DFT results

Within r²SCAN, Pd2Au13 (P-1) is found to have an energy above the convex hull of 3 meV/atom, an E_coh per atom of 3.56 eV atom⁻¹, a density of states at the Fermi level of 0.28 per eV per atom, an unenhanced Sommerfeld coefficient γ of 10.1 mJ/(mol K²), a mass density of 17.9 g cm⁻³ and a formation energy with SOC of -0.051 eV atom⁻¹.
FeRh5In4 (P4/mmm) was studied in r²SCAN, where its energy above the convex hull equals 5 meV/atom, its E_coh per atom equals 4.60 eV atom⁻¹, its density of states at the Fermi level equals 0.35 per eV per atom, its unenhanced Sommerfeld coefficient γ equals 8.2 mJ/(mol K²) and its mass density equals 10.79 g cm⁻³.
Within r²SCAN, Cu3ScIn2O6 (C2/m) is found to have a directionally averaged linear coefficient of thermal expansion (CTE) at 300 K of 3.096 10⁻⁶/K, a Grüneisen parameter at 300 K of 0.503, an isobaric heat capacity at 300 K of 240.0 J/(mol K) and a S(298.15 K) of 280.8 J/(mol K).
amorphous Hf90Y10 oxide was studied in r²SCAN+rVV10 (remark: a learned potential made the glass), where its vibrational entropy at 300 K equals 2.45 k_B per atom and its zero-point energy (ZPE) equals 66.7 meV/atom.
Rh2CuAl8 (C2/m) was studied in r²SCAN, where its energy above the convex hull equals 87 meV/atom, its E_coh per atom equals 4.44 eV atom⁻¹, its density of states at the Fermi level equals 0.26 per eV per atom, its unenhanced Sommerfeld coefficient γ equals 6.7 mJ/(mol K²) and its mass density equals 4.91 g cm⁻³.
Within r²SCAN, SrMnTa2N4 (Cmcm) is found to have an energy above the convex hull of 115 meV/atom, an E_coh per atom of 6.08 eV atom⁻¹, a density of states at the Fermi level of 0.06 per eV per atom, an unenhanced Sommerfeld coefficient γ of 1.04 mJ/(mol K²), a mass density of 9.76 g cm⁻³ and a formation energy with SOC of -1.062 eV atom⁻¹.
ZnWN2 (P63mc) was studied in r²SCAN, where its energy above the convex hull equals 12 meV/atom, its E_coh per atom equals 5.19 eV atom⁻¹, its density of states at the Fermi level equals 0.014 per eV per atom, its unenhanced Sommerfeld coefficient γ equals 0.12 mJ/(mol K²), its mass density equals 10.91 g cm⁻³ and its formation energy with SOC equals -0.419 eV atom⁻¹.
Nb6SnSb (Amm2) was studied in r²SCAN, where its energy above the convex hull equals 89 meV/atom, its E_coh per atom equals 5.76 eV atom⁻¹, its density of states at the Fermi level equals 0.54 per eV per atom, its unenhanced Sommerfeld coefficient γ equals 10.24 mJ/(mol K²), its mass density equals 8.85 g cm⁻³ and its formation energy with SOC equals -0.209 eV atom⁻¹.
Within r²SCAN, Ca3In2Sn3 (Cmcm) is found to have an energy above the convex hull of 69 meV/atom, an E_coh per atom of 3.15 eV atom⁻¹, a density of states at the Fermi level of 0.53 per eV per atom, an unenhanced Sommerfeld coefficient γ of 9.92 mJ/(mol K²), a mass density of 5.12 g cm⁻³ and a formation energy with SOC of -0.549 eV atom⁻¹.
Within r²SCAN, MnPt12Ga3 (P4/mmm) is found to have an energy above the convex hull of 22 meV/atom, an E_coh per atom of 5.46 eV atom⁻¹, a density of states at the Fermi level of 0.76 per eV per atom, an unenhanced Sommerfeld coefficient γ of 28.6 mJ/(mol K²), a mass density of 18.1 g cm⁻³ and a formation energy with SOC of -0.439 eV atom⁻¹.
Within PBEsol+DMFT, the (001) face of Ti4SnTe8 (F-43m) (11.2 Å film) is found to have a Sommerfeld coefficient γ of 66.66 mJ/(mol K²).
Within r²SCAN, Mg2Ru5SnSi2 (P4/mbm) is found to have an energy above the convex hull of 75 meV/atom, an E_coh per atom of 5.06 eV atom⁻¹, a density of states at the Fermi level of 0.61 per eV per atom, an unenhanced Sommerfeld coefficient γ of 14.4 mJ/(mol K²), a mass density of 7.92 g cm⁻³ and a formation energy with SOC of -0.305 eV atom⁻¹.
Within r²SCAN, LaMgPd2Al (P4/nmm) is found to have an energy above the convex hull of 18 meV/atom, an E_coh per atom of 4.26 eV atom⁻¹, a density of states at the Fermi level of 0.59 per eV per atom, an unenhanced Sommerfeld coefficient γ of 6.95 mJ/(mol K²) and a mass density of 6.45 g cm⁻³.
As measured, UCoGa (P-62m) has a Sommerfeld coefficient of 39.9 mJ/(mol K²) (ZrNiAl type, low-temperature C/T, lowest T or extrapolated to 0 K) and a density of 11.96 g/cm³ (300 K). UCoGa (P-62m) was studied in r²SCAN, where its energy above the convex hull equals 0.0 meV/atom, its E_coh per atom equals 4.67 eV atom⁻¹, its density of states at the Fermi level equals 0.68 per eV per atom, its unenhanced Sommerfeld coefficient γ equals 4.80 mJ/(mol K²), its mass density equals 12.2 g cm⁻³ and its formation energy with SOC equals -0.359 eV atom⁻¹.
Within r²SCAN+U+rVV10, C4H20MnN2O10S2 (P-1) is found to have a phonon contribution to the entropy (T = 50 K) of 39 J/(mol K), a phonon contribution to the entropy (T = 100 K) of 129 J/(mol K), a phonon contribution to the entropy (T = 200 K) of 292 J/(mol K), a phonon contribution to the entropy (T = 298 K) of 433 J/(mol K), a phonon contribution to the entropy (T = 600 K) of 784 J/(mol K) and a phonon contribution to the entropy (T = 1000 K) of 1131 J/(mol K).
ScNi9Zn2 (P4/mmm) was studied in r²SCAN, where its energy above the convex hull equals 44 meV/atom, its E_coh per atom equals 4.26 eV atom⁻¹, its density of states at the Fermi level equals 0.68 per eV per atom, its unenhanced Sommerfeld coefficient γ equals 19.1 mJ/(mol K²) and its mass density equals 8.49 g cm⁻³.
When PdSbSe (P213) is measured, the density is 8.09 g/cm³ (milotaite, calculated from X-ray cell). ullmannite-type PdSbSe was studied in r²SCAN, where its energy above the convex hull equals 0.0 meV/atom, its E_coh per atom equals 3.50 eV atom⁻¹, its density of states at the Fermi level equals 0.42 per eV per atom, its unenhanced Sommerfeld coefficient γ equals 2.97 mJ/(mol K²), its mass density equals 7.82 g cm⁻³ and its formation energy with SOC equals -0.437 eV atom⁻¹.
B6As (R-3m) was studied in r²SCAN, where its constant-volume heat capacity (Cv, 50 K) equals 2.8 J/(mol K), its constant-volume heat capacity (Cv, 100 K) equals 16.1 J/(mol K), its constant-volume heat capacity (Cv, 200 K) equals 51.1 J/(mol K), its constant-volume heat capacity (Cv, 298 K) equals 85.4 J/(mol K), its constant-volume heat capacity (Cv, 600 K) equals 140.7 J/(mol K) and its constant-volume heat capacity (Cv, 1000 K) equals 161.0 J/(mol K).
ZrCo2P2 (I4/mmm) was studied in PBEsol+DMFT, where its Sommerfeld coefficient γ equals 20.315 mJ/(mol K²).
Within PBEsol+DMFT, NbSiC (P4/nmm) is found to have a Sommerfeld coefficient γ of 3.447 mJ/(mol K²).
Within r²SCAN, Sc2Pt2Si3 (Cmcm) is found to have an energy above the convex hull of 74 meV/atom, an E_coh per atom of 5.79 eV atom⁻¹, a density of states at the Fermi level of 0.37 per eV per atom, an unenhanced Sommerfeld coefficient γ of 6.16 mJ/(mol K²), a mass density of 8.16 g cm⁻³ and a formation energy with SOC of -1.005 eV atom⁻¹.
Within PBEsol+DMFT, ZrNbMn2 (Fm-3m) is found to have a Sommerfeld coefficient γ of 13.668 mJ/(mol K²).
Within r²SCAN, Y2MnPt3Ge4 (P-4m2) is found to have an energy above the convex hull of 8 meV/atom, an E_coh per atom of 5.30 eV atom⁻¹, a density of states at the Fermi level of 0.28 per eV per atom, an unenhanced Sommerfeld coefficient γ of 6.6 mJ/(mol K²), a mass density of 10.07 g cm⁻³ and a formation energy with SOC of -0.882 eV atom⁻¹.
Within r²SCAN+rVV10, K2NaCu2Br6 (C2/m) is found to have an energy above the convex hull of 64 meV/atom, an E_coh per atom of 3.00 eV atom⁻¹, a density of states at the Fermi level of 0.38 per eV per atom, an unenhanced Sommerfeld coefficient γ of 9.9 mJ/(mol K²) and a mass density of 3.54 g cm⁻³.
Within PBEsol+DMFT, CoGaGe (P4/nmm) (+1.2% biaxial strain in the (001) plane) is found to have a Sommerfeld coefficient γ of 6.753 mJ/(mol K²).
Ca6In5Ge (Cmmm) was studied in r²SCAN, where its energy above the convex hull equals 49 meV/atom, its E_coh per atom equals 2.94 eV atom⁻¹, its density of states at the Fermi level equals 0.40 per eV per atom, its unenhanced Sommerfeld coefficient γ equals 11.2 mJ/(mol K²) and its mass density equals 4.48 g cm⁻³.
Cu2ZnO2 (P41212) was studied in PET-MAD, harmonic, at constant volume, on a structure that the potential relaxed and DFT didn't, where its harmonic heat capacity at 298 K by a learned potential equals 103.0 J/(mol K).
Within r²SCAN+rVV10, Bi3GaS6 (Cmc21) is found to have a phonon contribution to the entropy (T = 50 K) of 62 J/(mol K), a phonon contribution to the entropy (T = 100 K) of 146 J/(mol K), a phonon contribution to the entropy (T = 200 K) of 277 J/(mol K), a phonon contribution to the entropy (T = 298 K) of 367 J/(mol K), a phonon contribution to the entropy (T = 600 K) of 535 J/(mol K) and a phonon contribution to the entropy (T = 1000 K) of 661 J/(mol K).
Within r²SCAN, YCr6S8 (R-3) is found to have an energy above the convex hull of 79 meV/atom, an E_coh per atom of 4.34 eV atom⁻¹, a density of states at the Fermi level of 0.17 per eV per atom, an unenhanced Sommerfeld coefficient γ of 5.9 mJ/(mol K²) and a mass density of 4.07 g cm⁻³.
Within PBEsol+DMFT, YNiP (P63/mmc) is found to have a Sommerfeld coefficient γ of 3.786 mJ/(mol K²).
Within r²SCAN, Ba3Pt2Au3 (Cmcm) is found to have an energy above the convex hull of 57 meV/atom, an E_coh per atom of 4.26 eV atom⁻¹, a density of states at the Fermi level of 0.23 per eV per atom, an unenhanced Sommerfeld coefficient γ of 4.24 mJ/(mol K²), a mass density of 10.01 g cm⁻³ and a formation energy with SOC of -0.766 eV atom⁻¹.
Within r²SCAN, SrNi2Si2 (Cmcm) is found to have an energy above the convex hull of 0.0 meV/atom, an E_coh per atom of 4.67 eV atom⁻¹, a density of states at the Fermi level of 0.35 per eV per atom, an unenhanced Sommerfeld coefficient γ of 4.10 mJ/(mol K²) and a mass density of 4.82 g cm⁻³.